* amorphous Co0.75B0.12Mo0.08Ga0.05: DFT-r2SCAN (remark: a learned potential made the glass) density ρ 8.721 g/cm3, CN_avg 12.205, average bond length d_avg 2.477 Å, energy of formation ΔEf 0.088 eV/atom
* amorphous Ta0.9Ti0.1O2.45: r2SCAN+rVV10 (remark: a learned potential made the glass) density ρ 7.16 g/cm3
* Sc4FeRu3 (I4/mmm): DFT-r2SCAN density ρ 6.77 g/cm3
* amorphous Al0.29Ti0.27Zr0.25La0.19O1.76: r2SCAN+rVV10 (remark: a learned potential made the glass) density ρ 4.75 g/cm3
* Nb3Mo3Al2C4 (P3m1, #156): DFT-PBEsol density ρ 7.271 g/cm3, average distance from each atom to its closest neighbor 2.255 Å, lattice parameter a 3.058 Å, lattice constant c 18.85 Å, average Nb-site bond length (3 nearest neighbors) 2.143 Å
* amorphous silicon strontium oxynitride (Sr/(Si+Sr) = 0.17, N/(N+O) = 0.76): r2SCAN+rVV10 (remark: a learned potential made the glass) density ρ 3.237 g/cm3, E-modulus 154.770 GPa, mean cation coordination number 4.473, average bond length d_avg 1.985 Å, energy of formation ΔEf -1.565 eV/atom
* amorphous Fe0.69Hf0.17B0.14: DFT-r2SCAN (remark: a learned potential made the glass) density ρ 9.355 g/cm3, CN_avg 12.1, average bond length d_avg 2.597 Å, energy of formation ΔEf -0.0104 eV/atom
* HgCd2ZnS4 (Pmn21, #31): DFT-r2SCAN density ρ 5.37 g/cm3, energy relative to the most stable decomposition products 14 meV/atom, cohesion energy 2.68 eV/atom
* ilmenite-type calcium metaplumbate: r2SCAN+rVV10 density ρ 6.86 g/cm3, energy relative to the most stable decomposition products -13 meV/atom, cohesion energy 4.79 eV/atom
* Pr4InTe3 (Pm-3m, #221): r2SCAN+rVV10 density ρ 6.75 g/cm3, DOS(EF) 0.32 per eV per atom
* ErVO3 (Pnma, #62): r2SCAN+U density ρ 8.05 g/cm3
* Mn5Ga3Ge2 (Cmcm, #63): DFT-r2SCAN density ρ 6.84 g/cm3, energy relative to the most stable decomposition products 86 meV/atom, cohesion energy 3.36 eV/atom, DOS(EF) 0.63 per eV per atom
* CaInAlCl4F2 (C2): DFT-r2SCAN density ρ 2.702 g/cm3, average distance from each atom to its closest neighbor 2.234 Å, lattice parameter a 5.885 Å, unit-cell parameter b 11.22 Å, lattice constant c 6.854 Å, conventional unit cell angle β 101.0 degrees
* AlGa3S2Te4 (P1, #1): DFT-r2SCAN density ρ 4.586 g/cm3, average distance from each atom to its closest neighbor 2.390 Å, lattice parameter a 7.010 Å, unit-cell parameter b 7.012 Å, lattice constant c 7.203 Å, ⟨dNN⟩ for Al 2.199 Å
* BeCd5S4Te2 (P3m1): DFT-r2SCAN density ρ 4.985 g/cm3, average distance from each atom to its closest neighbor 2.505 Å, lattice parameter a 4.205 Å, lattice constant c 20.77 Å, average Be-site bond length (4 nearest neighbors) 2.442 Å
* Ac5Ni2Pd2In (P2/m): DFT-r2SCAN density ρ 9.35 g/cm3, energy relative to the most stable decomposition products 59 meV/atom, cohesion energy 4.24 eV/atom, DOS(EF) 0.75 per eV per atom
* Mg6Zn7GaTe7Se7 (R3, #146): HSEsol density ρ 4.64 g/cm3, energy relative to the most stable decomposition products 72 meV/atom
* amorphous Sb0.57Se0.3Te0.13: r2SCAN+rVV10 (remark: a learned potential made the glass) density ρ 5.741 g/cm3, E-modulus 25.301 GPa, CN_avg 2.758, average bond length d_avg 2.796 Å, energy of formation ΔEf -0.044 eV/atom
* FeCo6 (C2/m, #12): r2SCAN+rVV10 density ρ 8.87 g/cm3, cohesion energy 5.02 eV/atom, DOS(EF) 0.85 per eV per atom
* La2Pd4AuSb3 (P-4m2, #115): DFT-r2SCAN density ρ 9.40 g/cm3
* amorphous Se0.37Ge0.26Te0.19Si0.18: r2SCAN+rVV10 (remark: a learned potential made the glass) density ρ 4.27 g/cm3
* Li2Pt (P6/mmm, #191): DFT-r2SCAN density ρ 8.66 g/cm3, energy relative to the most stable decomposition products -53 meV/atom, cohesion energy 3.50 eV/atom, DOS(EF) 0.22 per eV per atom
* amorphous Zr0.63Si0.29Hf0.08O2: r2SCAN+rVV10 (remark: a learned potential made the glass) density ρ 4.90 g/cm3
* Sr2LaO3 (I4/mmm): r2SCAN+rVV10 density ρ 5.94 g/cm3, energy relative to the most stable decomposition products 49 meV/atom, cohesion energy 5.81 eV/atom, DOS(EF) 0.22 per eV per atom
* amorphous Hf0.52Ba0.48O1.52: r2SCAN+rVV10 (remark: a learned potential made the glass) density ρ 7.02 g/cm3
* Ag3PdGaO4 (P31m, #157): DFT-r2SCAN density ρ 7.90 g/cm3, energy relative to the most stable decomposition products 98 meV/atom, cohesion energy 3.72 eV/atom, DOS(EF) 0.16 per eV per atom
* Zn2GaO2N (Cmc21, #36): DFT-r2SCAN density ρ 5.83 g/cm3, energy relative to the most stable decomposition products 5 meV/atom, cohesion energy 3.99 eV/atom
* V6CoSi (Pm-3, #200), no spin: DFT-r2SCAN density ρ 6.50 g/cm3, cohesion energy 4.98 eV/atom, DOS(EF) 1.268 per eV per atom
* Al(NO3)2F (C2/c, #15): r2SCAN+rVV10 density ρ 2.55 g/cm3, energy relative to the most stable decomposition products -12 meV/atom, cohesion energy 4.37 eV/atom
* MgZn7Pd4O12 (P-4m2): DFT-r2SCAN density ρ 6.31 g/cm3, energy relative to the most stable decomposition products 36 meV/atom, cohesion energy 3.97 eV/atom
* B2Al3P3Sb2 (R3m, #160): DFT-r2SCAN density ρ 3.662 g/cm3, average distance from each atom to its closest neighbor 2.266 Å, lattice parameter a 3.799 Å, lattice constant c 47.78 Å, average B-site bond length (4 nearest neighbors) 2.255 Å
* Li2CdGeSe2Te2 (Aem2, #39): DFT-r2SCAN density ρ 4.511 g/cm3, average distance from each atom to its closest neighbor 2.506 Å, lattice parameter a 8.720 Å, unit-cell parameter b 8.517 Å, lattice constant c 12.13 Å